{"formula": "CsTlSnSe₂", "sg": "#12", "xc": "r²SCAN+rVV10", "Cs 5p orbital occupancy per atom": 5.9, "DOS-weighted average of E − E_VBM over occupied Cs 5p states [eV]": -8.79, "Tl 6s orbital occupancy per atom": 1.8, "DOS-weighted average of E − E_VBM over occupied Tl 6s states [eV]": -4.81, "Tl 6p orbital occupancy per atom": 1.1, "Sn 5s orbital occupancy per atom": 1.7}
{"formula": "C₁₃H₁₄Cl₂N₂O₂RuS", "sg": "#2", "xc": "r²SCAN+rVV10", "Cl 3p orbital occupancy per atom": 5.6, "DOS-weighted average of E − E_VBM over occupied Cl 3p states [eV]": -1.69}